r²SCAN, harmonic run on monoclinic RhNi3Si4 (Pm) finished: first phonon band gap edge ratio from r2SCAN (upper/lower, 1 when there is no gap) = 1, zero-point energy (ZPE) calculated with r2SCAN = 47.3 meV per atom, entropy of lattice vibrations at 298 K at the r2SCAN level = 192.0 J/(mol K)
r2SCAN run on orthorhombic Rh2GeSi (Pmn2_1) finished: E_hull = 14 meV per atom, E_coh = 5.55 eV atom⁻¹, total DOS at the Fermi energy = 0.38 per eV per atom, γ_band = 3.64 mJ/(mol K²), mass density = 8.88 g/cm3